Computed values

CdZn2Te3 [Cc] was studied in Boltzmann equation in r2SCAN+rVV10, where its ratio of κ_L in the most conductive direction to that in the least conductive at room temperature (Boltzmann transport, r²SCAN) equals 1.14, its minimum over directions of the lattice thermal conductivity κ_l at room temperature from r2SCAN Boltzmann transport equals 5.47 W/m·K, its mean relative phonon linewidth at room temperature (dispersion-corrected r2SCAN) equals 1.3 % and its isotropic average of the lattice thermal conductivity tensor at room temperature (Boltzmann transport, r2SCAN meta-GGA) equals 5.88 W/m·K. TiSn9O20 [C2/m] was studied in Boltzmann equation in r2SCAN, where its ratio of κ_L in the most conductive direction to that in the least conductive at room temperature (Boltzmann transport, r²SCAN) equals 1.40, its minimum over directions of the lattice thermal conductivity κ_l at room temperature from r2SCAN Boltzmann transport equals 20.02 W/m·K, its mean relative phonon linewidth at room temperature (BTE, r2SCAN) equals 0.97 %, its isotropic average of the lattice thermal conductivity tensor at room temperature (Boltzmann transport, r2SCAN meta-GGA) equals 23.84 W/m·K and its isotropically averaged lattice contribution to the thermal conductivity for a crystallite size of 20 nm at room temperature (DFT, r2SCAN) equals 7.26 W/m·K.